Computed values

Formula  Space group  Case  Functional  Remark  Result  measured
Mn2NbGa  P4/mmm, no. 123  -  DFT (r2SCAN)  -  Fermi-level DOS projected onto Mn 3d orbitals (per eV per Mn atom) 0.64; Fermi-level DOS projected onto Nb 4d orbitals (per eV per Nb atom) 0.57; Fermi-level DOS projected onto Ga 4s orbitals (per eV per Ga atom) 0.060; Fermi-level DOS projected onto Ga 4p orbitals (per eV per Ga atom) 0.18  -
AgFeO2 (silver ferrite)  C2/c, no. 15  -  r²SCAN+U  -  K/G 3.35; P-wave velocity VP 5.55 km s⁻¹; transverse speed of sound 2.57 km s⁻¹; Debye-averaged speed of sound 2.89 km s⁻¹; θ_Debye 373 K; minimal lattice thermal conductivity (k_min) 1.1 W/mK  -
Sr3RhZn  Pmmn, no. 59  -  DFT (r2SCAN)  -  EFG Vzz (Rh) 3.65 ×10²¹ V/m²; asymmetry parameter of the electric field gradient at Rh 0.45; EFG Vzz (Zn) -5.31 ×10²¹ V/m²; asymmetry parameter of the electric field gradient at Zn 0.38; unsigned quadrupole coupling constant (QCC) of Zn 15.7 MHz; position of the highest-frequency peak in the zinc NQR spectrum 4.58 MHz  -
AgMgGaSe3  Cm, no. 8  magnesium-on-gallium antisite (Mg_Ga)  r²SCAN+rVV10 with HSE06 band edges  further charges may be stable  acceptor ionization energy (0/1-) 0.36 eV; trap depth Ec − Et (0/1-) 0.94 eV  -
Pt5Al3  Cmmm, no. 65  -  DFT (r2SCAN)  -  closest Pt–Al contact distance 2.50 Å; NN Pt–Pt separation 2.72 Å  -
CaSc2Ga3  P4/mmm  -  DFT (r2SCAN)  -  density of electronic states at εF 0.55 per eV per atom  -
Pd6AgHg5  P2/m, no. 10  -  r²SCAN+rVV10  -  net magnetization 0.0 μ_B/atom  -
GaMg2Ge  R3m, no. 160  -  DFT (PBEsol)  -  theoretical band gap Eg 0.0 eV  -
CrTaO4  P2/c  (11-1) surface  DFT (r2SCAN)  -  surface ionization potential (IP) 6.1 eV  -
V2Al  Cmcm, no. 63  external pressure of 9 GPa  r²SCAN+D3(BJ)-ATM  -  mean atomic volume 13 Å³/atom  -
La5Pt3Cu2Al15  I4mm, no. 107  -  DFT (r2SCAN)  -  mean atomic volume 20 Å³/atom  -
ScV2O6  Cm  -  r²SCAN+U  -  K/G 1.44; P-wave velocity VP 5.19 km s⁻¹; transverse speed of sound 3.12 km s⁻¹; Debye-averaged speed of sound 3.45 km s⁻¹; θ_Debye 433 K; minimal lattice thermal conductivity (k_min) 1.1 W/mK  -
Re (rhenium)  P63/mmc, no. 194  -  HSEsol  -  theoretical band gap Eg 0.0 eV  Re (phase not stated): band gap 0 eV (a metal, no gap)
I4/mmm Ca4Sb2O(001) with a Fm-3m CaTe(100) overlayer  -  -  r²SCAN+rVV10 with HSE06 band edges  -  Ev(film) - Ev(substrate) -0.481 eV; Ec(film) - Ec(substrate) 0.179 eV  -
TiSiC2  P-4m2, no. 115  external pressure of 1.5 GPa  PET-OMat-S (machine-learned potential)  -  mean atomic volume 12 Å³/atom  -
LiAlSiS4  I-4, no. 82  -  r²SCAN+rVV10  -  bulk elastic modulus 38 GPa  -
Ba2Au3AlSn4  P-4m2, no. 115  -  DFT (r2SCAN)  -  formation enthalpy -0.6 eV atom⁻¹  -
CaMg30FeO32  P4/mmm, no. 123  -  r²SCAN+U  -  bulk elastic modulus 164 GPa  -
Hf6N2O  P-31m, no. 162  external pressure of 7.5 GPa  DFT (r2SCAN)  -  lowest q = 0 optical phonon frequency ν_opt (minus sign if imaginary) 104.5 cm⁻¹  -
Zr2IrAl3  R-3m, no. 166  Mössbauer hyperfine parameters of 193Ir  DFT (r2SCAN)  -  isomer shift at Ir nuclei with respect to a metallic Ir absorber 0.61 mm/s  -
YNbRh2Bi2  Pmn21, no. 31  -  DFT (r2SCAN)  signs depend on the cell's orientation  r51 -1.13 pm/V; r13 -1.12 pm/V; r42 1.02 pm/V; r23 0.98 pm/V; r33 0.27 pm/V  -
LiB2C5N (010)  Imm2, no. 44  -  DFT (r2SCAN)  -  E_surf 0.3 J/m^2  -
K3SeF  Pm-3m, no. 221  -  r²SCAN+rVV10  -  EFG Vzz (K) -2.56 ×10²¹ V/m²; asymmetry parameter of the electric field gradient at K 0.00; unsigned quadrupole coupling constant (QCC) of K 3.74 MHz; position of the highest-frequency peak in the potassium NQR spectrum 1.87 MHz; EFG Vzz (Se) 0.00 ×10²¹ V/m²; EFG Vzz (F) 0.00 ×10²¹ V/m²  -
Ba2Zn4In3Sn  P-4m2, no. 115  -  DFT (r2SCAN)  -  Drude plasma energy ħΩ_p 4.76 eV; Fermi velocity vF (rms) 7.45 ×10⁵ m/s; product of resistivity and mean free path 16.8 ×10⁻¹⁶ Ω m²; plasma frequency along the direction where it is lowest 3.40 eV; max. plasma freq. 5.31 eV; ρ0λ along the best axis 13.4 ×10⁻¹⁶ Ω m²  -
Im-3m Fe(110) on I-42d SiO2(110)  -  -  r²SCAN+rVV10  -  smallest cross-interface atomic separation 2.02 Å  -
SmRhSn  P-62m  -  DFT (r2SCAN)  -  5d orbital population per Sm atom (occupied states) 2.2; Sm 5d-band center vs. EF (occupied states) -2.26 eV; 4d orbital population per Rh atom (occupied states) 8.4; Rh 4d-band center vs. EF (occupied states) -2.22 eV; 5s orbital population per Sn atom (occupied states) 1.3; Sn 5s-band center vs. EF (occupied states) -7.65 eV  -
Ra2MgF6  I4/mmm  -  SOGGA  -  me* 0.40 mₑ  -
a-Te-S-Ga-Ge (30 at.% S, 17 at.% Ga and 10 at.% Ge, balance Te)  -  -  r²SCAN with HSE06's shift  a learned potential made the glass  n (λ = 1550 nm) 3.255  -
GaN0.022Sb0.978  F-43m, no. 216  statistically disordered mixed crystal  hybrid DFT (HSE06)  -  theoretical Eg^SOC 0.30 eV; theoretical bowing parameter b of the energy gap 19.55 eV; band gap bowing with SOC 19.03 eV  -
CsRbSb2S4  C2  (100) surface, 7.9 Å film  DFT (PBEsol)  -  theoretical direct gap Eg,dir 1.878 eV  -
CaBi2PtO6  R3, no. 146  -  DFT (r2SCAN)  -  spontaneous electric polarisation (Ps) 82.0 μC cm⁻²; upper-bound estimate of the polarization reversal barrier Eb 159 meV/atom; upper bound on the polar well depth -32.4 meV/atom; upper bound on the theoretical polarization switching field 87.3 MV/cm; total-energy difference E(nonpolar reference) − E(polar) -32.4 meV/atom  -
MnAuSb2  Pm, no. 6  -  DFT (r2SCAN)  -  bulk elastic modulus 72 GPa  -